DFT results

Bi1 Te1 U1 (P4/nmm) by WC → M_tot per f.u. 2.66 μ_B